formula & symmetry & method & Ta spin moment [Bohr magnetons] \\
\hline
tantalum trichloride (TaCl3) & C2/m, no. 12 & PBE0 & 0.00 \\